Calculations on IrCo (P-3m1) with r2SCAN yield a cell volume of 51.12 Å³, a number of atoms in the cell of 4 and a volume per atom of 12.78 Å³. With r2SCAN+rVV10, we obtain for AgSn4Se5 (I4/m) a unit-cell volume (20 atoms) of 502.8 Å³. Calculations on monoclinic Al₄AsPSb₂ (Pm) with CHGNet 0.3.0 (machine-learned potential) yield a cell volume of 203.5 Å³ and a number of atoms in the cell of 8. With PET-OMat-S (machine-learned potential), we obtain for MgMn3Se2Te2 (P3m1) a volume of the conventional unit cell of 236.6 Å³ and a number of formula units Z of 1. With PBEsol, we obtain for tetragonal Ta₅Fe (P4/mmm) a unit cell volume of 98.38 Å³ and a number of atoms in the cell of 6. Calculations on rock-salt GaTe (Fm3̄m) with r2SCAN yield a cell volume of 199.5 Å³ and a number of formula units Z of 4. With LDA, we obtain for trigonal PtIrNi₂Si₂ (P3m1) a conventional cell volume of 76.39 Å³ and a number of atoms in the cell of 6. With r2SCAN+rVV10, we obtain for rhombohedral Mg₄As₂Se (R3̄m) a conventional cell volume (hexagonal axes, Z = 3) of 439.7 Å³. With PBEsol, we obtain for tetragonal Ir₃Si (I4/mcm) a volume of the unit cell (Z = 4) of 217.4 Å³ and a volume per atom of 13.59 Å³. With MS2, we obtain for cubic Ba₂CdSeO₆ (Fm3̄m) a unit-cell volume (40 atoms) of 548.4 Å³. With PBE, we obtain for zinc-blende CdTe (F4̄3m) a cell volume of 286.9 Å³ and a number of formula units Z of 4. With r2SCAN, we obtain for orthorhombic Cu₃Au (Pmmn) a cell volume V of 104.2 Å³ and a number of formula units Z of 2. With Stillinger-Weber (force field), we obtain for cubic HgZn₃S₄ (P4̄3m) a volume of the conventional unit cell of 169.3 Å³, a number of atoms in the cell of 8 and a volume per atom of 21.16 Å³. Calculations on orthorhombic CaV₃O₅ (Cmcm) with r2SCAN yield a unit cell volume of 375.5 Å³ and a number of formula units Z of 4. Calculations on HfFeSi2 (Immm) with r2SCAN yield a volume of the conventional unit cell of 670.6 Å³ and a number of formula units Z of 12. Calculations on orthorhombic Al₂B₂P₃N (Imm2) with PBE+D3(BJ) yield a volume of the conventional unit cell of 494.4 Å³ and a number of formula units Z of 4. With r2SCAN, we obtain for cubic ThAs (Fm3̄m) a volume of the conventional unit cell (8 atoms) of 217.2 Å³ and a volume per atom of 27.15 Å³. Calculations on orthorhombic Mg₂La₃Zn (Cmmm) with r2SCAN yield a cell volume V (Z = 2) of 355.4 Å³. Calculations on tetragonal Hf₂SnSb₃ (P4̄m2) with HISS yield a cell volume V of 140.6 Å³, a number of formula units Z of 1 and a volume per atom of 23.44 Å³. With PET-OMat-S (machine-learned potential), we obtain for trigonal In₂Ga₂As₃Bi (P3m1) a unit cell volume (8 atoms) of 232.2 Å³. With PET-OMat-S (machine-learned potential), we obtain for GeSiO4 (P21) a unit cell volume of 185.3 Å³, a number of formula units Z of 2 and a volume per atom of 15.45 Å³. Calculations on Au3PO4 (I-42m) with SevenNet-0 (machine-learned potential) yield a volume of the conventional unit cell (Z = 2) of 250.2 Å³ and a volume per atom of 15.64 Å³. Calculations on rhombohedral Cu₂AgIn₄ (R3̄m) with BEEF-vdW yield a unit-cell volume (hexagonal axes, 21 atoms) of 475.3 Å³. Calculations on tetragonal CaLaAlO₄ (I4mm) with HSE06 yield a unit-cell volume (Z = 2) of 168.1 Å³.